Calculated properties

Y-Ag-Au-Ga compound Y₂AgAu₃Ga₄ [P-4m2, no. 115] | r2SCAN (remark: metallic, and in good metals electrons carry most of the heat) | bulk over shear modulus: 3.57 | longitudinal sound speed: 3.88 km/s | transverse sound speed: 1.75 km/s | mean sound speed: 1.98 km/s | Debye temperature: 219 K | minimum lattice thermal conductivity: 0.57 W/(m K)
FePt9Sn2 [P4/mmm] | r2SCAN (remark: metallic, and in good metals electrons carry most of the heat) | bulk over shear modulus: 3.18 | longitudinal sound speed: 4.26 km/s | transverse sound speed: 2.00 km/s | mean sound speed: 2.25 km/s | Debye temperature: 268 K | minimum lattice thermal conductivity: 0.73 W/(m K)
Y-Sc-Ni-Zn compound YScNi₂Zn [Imm2, no. 44] | r2SCAN (remark: metallic, and in good metals electrons carry most of the heat) | bulk over shear modulus: 2.70 | longitudinal sound speed: 4.99 km/s | transverse sound speed: 2.48 km/s | mean sound speed: 2.79 km/s | Debye temperature: 323 K | minimum lattice thermal conductivity: 0.84 W/(m K)
Rb2PbO2 [P-1] | r²SCAN+rVV10 | bulk over shear modulus: 2.05 | longitudinal sound speed: 2.67 km/s | transverse sound speed: 1.45 km/s | mean sound speed: 1.62 km/s | Debye temperature: 166 K | minimum lattice thermal conductivity: 0.37 W/(m K)
La3CuAl3Sn2 [P-62m] | r2SCAN (remark: metallic, and in good metals electrons carry most of the heat) | bulk over shear modulus: 1.98 | longitudinal sound speed: 4.29 km/s | transverse sound speed: 2.36 km/s | mean sound speed: 2.63 km/s | Debye temperature: 268 K | minimum lattice thermal conductivity: 0.59 W/(m K)
Mn-Co compound MnCo₂ [Cmcm, no. 63] | r2SCAN (remark: metallic, and in good metals electrons carry most of the heat) | bulk over shear modulus: 1.59 | longitudinal sound speed: 6.28 km/s | transverse sound speed: 3.68 km/s | mean sound speed: 4.08 km/s | Debye temperature: 534 K | minimum lattice thermal conductivity: 1.5 W/(m K)
Li-Tb-Bi compound Li₃TbBi₂ [P-3m1, no. 164] | r2SCAN (remark: metallic, and in good metals electrons carry most of the heat) | bulk over shear modulus: 1.30 | longitudinal sound speed: 3.41 km/s | transverse sound speed: 2.10 km/s | mean sound speed: 2.32 km/s | Debye temperature: 244 K | minimum lattice thermal conductivity: 0.53 W/(m K)
La₃YMn₄Si₄ (lanthanum yttrium manganese silicide) [P4mm, no. 99] | r2SCAN (remark: metallic, and in good metals electrons carry most of the heat) | bulk over shear modulus: 1.42 | longitudinal sound speed: 4.85 km/s | transverse sound speed: 2.92 km/s | mean sound speed: 3.23 km/s | Debye temperature: 346 K | minimum lattice thermal conductivity: 0.77 W/(m K)
Ta7Mo [C2/m] | r2SCAN (remark: metallic, and in good metals electrons carry most of the heat) | bulk over shear modulus: 2.97 | longitudinal sound speed: 4.36 km/s | transverse sound speed: 2.10 km/s | mean sound speed: 2.36 km/s | Debye temperature: 270 K | minimum lattice thermal conductivity: 0.70 W/(m K)
TaSbO₅ [C2/c, no. 15] | r2SCAN | bulk over shear modulus: 1.95 | longitudinal sound speed: 7.09 km/s | transverse sound speed: 3.91 km/s | mean sound speed: 4.36 km/s | Debye temperature: 564 K | minimum lattice thermal conductivity: 1.6 W/(m K)
NASICON-type NaSn₂(PO₄)₃ [R-3c, no. 167] | r2SCAN | bulk over shear modulus: 1.98 | longitudinal sound speed: 7.21 km/s | transverse sound speed: 3.96 km/s | mean sound speed: 4.42 km/s | Debye temperature: 554 K | minimum lattice thermal conductivity: 1.5 W/(m K)
MgZnSeS [R3m, no. 160] | r2SCAN | bulk over shear modulus: 2.57 | longitudinal sound speed: 5.07 km/s | transverse sound speed: 2.57 km/s | mean sound speed: 2.88 km/s | Debye temperature: 302 K | minimum lattice thermal conductivity: 0.71 W/(m K)
Ag₂HgGeS₄ [Pc, no. 7] | r2SCAN | bulk over shear modulus: 3.78 | longitudinal sound speed: 3.73 km/s | transverse sound speed: 1.65 km/s | mean sound speed: 1.86 km/s | Debye temperature: 194 K | minimum lattice thermal conductivity: 0.48 W/(m K)
manganese(II) selenate [Pnma, no. 62] | r²SCAN+U | bulk over shear modulus: 2.00 | longitudinal sound speed: 5.05 km/s | transverse sound speed: 2.76 km/s | mean sound speed: 3.08 km/s | Debye temperature: 385 K | minimum lattice thermal conductivity: 1.0 W/(m K)
Ca₄CrN₄ (calcium chromium nitride) [P-1, no. 2] | r2SCAN | bulk over shear modulus: 2.12 | longitudinal sound speed: 6.97 km/s | transverse sound speed: 3.75 km/s | mean sound speed: 4.19 km/s | Debye temperature: 505 K | minimum lattice thermal conductivity: 1.3 W/(m K)
Ge₂AsTe₃ [Immm, no. 71] | r²SCAN+rVV10 (remark: metallic, and in good metals electrons carry most of the heat) | bulk over shear modulus: 2.67 | longitudinal sound speed: 3.70 km/s | transverse sound speed: 1.85 km/s | mean sound speed: 2.08 km/s | Debye temperature: 210 K | minimum lattice thermal conductivity: 0.47 W/(m K)
La₃NiSiS₇ [P1, no. 1] | r2SCAN | bulk over shear modulus: 2.05 | longitudinal sound speed: 4.94 km/s | transverse sound speed: 2.69 km/s | mean sound speed: 3.00 km/s | Debye temperature: 315 K | minimum lattice thermal conductivity: 0.72 W/(m K)
PrB₂O₄Cl [P-1, no. 2] | r2SCAN | bulk over shear modulus: 2.13 | longitudinal sound speed: 5.73 km/s | transverse sound speed: 3.08 km/s | mean sound speed: 3.44 km/s | Debye temperature: 432 K | minimum lattice thermal conductivity: 1.2 W/(m K)
Mn-Ni-Zn compound MnNi₄Zn [C2/m, no. 12] | r2SCAN (remark: metallic, and in good metals electrons carry most of the heat) | bulk over shear modulus: 2.46 | longitudinal sound speed: 5.61 km/s | transverse sound speed: 2.88 km/s | mean sound speed: 3.22 km/s | Debye temperature: 427 K | minimum lattice thermal conductivity: 1.3 W/(m K)
Mn2FePt [I-4m2] | r2SCAN (remark: metallic, and in good metals electrons carry most of the heat) | bulk over shear modulus: 1.76 | longitudinal sound speed: 4.75 km/s | transverse sound speed: 2.70 km/s | mean sound speed: 3.00 km/s | Debye temperature: 373 K | minimum lattice thermal conductivity: 0.98 W/(m K)
InNb₃(PO₄)₆ [R3, no. 146] | r2SCAN | bulk over shear modulus: 1.47 | longitudinal sound speed: 5.81 km/s | transverse sound speed: 3.47 km/s | mean sound speed: 3.84 km/s | Debye temperature: 470 K | minimum lattice thermal conductivity: 1.2 W/(m K)
Au2GeS3 [Cmc21] | r²SCAN+rVV10 | bulk over shear modulus: 2.04 | longitudinal sound speed: 2.50 km/s | transverse sound speed: 1.36 km/s | mean sound speed: 1.52 km/s | Debye temperature: 159 K | minimum lattice thermal conductivity: 0.36 W/(m K)
Pt₂ZrGe (platinum zirconium germanide) [Cmcm, no. 63] | r2SCAN (remark: metallic, and in good metals electrons carry most of the heat) | bulk over shear modulus: 3.00 | longitudinal sound speed: 4.54 km/s | transverse sound speed: 2.18 km/s | mean sound speed: 2.45 km/s | Debye temperature: 285 K | minimum lattice thermal conductivity: 0.75 W/(m K)
Y₂Ni₃CuSi₄ (yttrium nickel copper silicide) [P-4m2, no. 115] | r2SCAN (remark: metallic, and in good metals electrons carry most of the heat) | bulk over shear modulus: 1.84 | longitudinal sound speed: 6.49 km/s | transverse sound speed: 3.64 km/s | mean sound speed: 4.05 km/s | Debye temperature: 490 K | minimum lattice thermal conductivity: 1.3 W/(m K)